Calculated properties

Formula & Symmetry & Method & Result \\
\hline
WIrCu & I4mm, tetragonal & PET-OMat-S (machine-learned potential) & volume of the conventional unit cell 85.54 Å³; number of formula units Z 2 \\
Sc2CrFeSi2 & P21/m & r2SCAN & volume of the conventional unit cell 194.9 Å³; number of atoms in the cell 12; volume per atom 16.24 Å³ \\
CeCo4B4 & P42/nmc, tetragonal & r2SCAN & volume of the conventional unit cell 177.7 Å³; number of formula units Z 2; volume per atom 9.870 Å³ \\
AlPS2Se2 & P-4, tetragonal & PBE+D3(BJ) & volume of the conventional unit cell (12 atoms) 297.2 Å³ \\
VMoN2 & R-3m, rhombohedral & SevenNet-0 (machine-learned potential) & volume of the conventional unit cell (hexagonal axes, 12 atoms) 114.5 Å³; volume per atom 9.545 Å³ \\
Tl2Te3 & C2/c, monoclinic & MACE-MPA-0 (machine-learned potential) & volume of the conventional unit cell 709.8 Å³; number of atoms in the cell 20; volume per atom 35.49 Å³ \\
InBP2 & R3m & PBE & volume of the conventional unit cell (hexagonal axes) 222.3 Å³; number of atoms in the cell 12; volume per atom 18.52 Å³ \\
CrPt3 & P63/mmc, hexagonal & PBEsol & volume of the conventional unit cell 114.9 Å³; number of formula units Z 2 \\
Ir & - & LDA & volume of the conventional unit cell 55.08 Å³; number of atoms in the cell 4 \\
NbTaCo & Imma, orthorhombic & r2SCAN & volume of the conventional unit cell (Z = 4) 187.2 Å³ \\
Eu2InC & P4/mmm, tetragonal & r2SCAN & volume of the conventional unit cell (8 atoms) 215.4 Å³ \\
IrSbTe & P213, cubic & r2SCAN & volume of the conventional unit cell 267.8 Å³; number of atoms in the cell 12 \\
Ba2CuBi & Fm-3m, cubic & HSE06 & volume of the conventional unit cell 585.8 Å³; number of formula units Z 4 \\
MgHfN2 & P3m1, trigonal & PET-MAD-S 1.6 (machine-learned potential) & volume of the conventional unit cell (Z = 1) 49.44 Å³; volume per atom 12.36 Å³ \\
Hf3TaC4 & Pmmm & r2SCAN & volume of the conventional unit cell (Z = 1) 96.69 Å³ \\
ScZr2Ni9 & R-3m & r2SCAN & volume of the conventional unit cell (hexagonal axes, Z = 3) 469.1 Å³ \\
AuCu & I41/amd & HSE06 & volume of the conventional unit cell (Z = 4) 119.6 Å³; volume per atom 14.95 Å³ \\
KMnVF6 & Imma & r2SCAN+U & volume of the conventional unit cell (Z = 4) 580.0 Å³ \\
Mn3Ni12Sb & P4/mmm & r2SCAN & volume of the conventional unit cell 184.8 Å³; number of formula units Z 1 \\
Ba5Rh5Sn & P-6m2, hexagonal & r2SCAN & volume of the conventional unit cell 320.1 Å³; number of atoms in the cell 11 \\
FeSi-type CrGe & - & SevenNet-0 (machine-learned potential) & volume of the conventional unit cell (8 atoms) 108.9 Å³; volume per atom 13.61 Å³ \\
Ba3AuI5 & Pnma, orthorhombic & r2SCAN+rVV10 & volume of the conventional unit cell 1433 Å³; number of atoms in the cell 36 \\
CrTiHfN3 & Imm2, orthorhombic & PBEsol & volume of the conventional unit cell (Z = 2) 118.7 Å³; volume per atom 9.891 Å³ \\
Ag2Cu2O3 & I41/amd, tetragonal & r2SCAN & volume of the conventional unit cell (Z = 4) 369.3 Å³ \\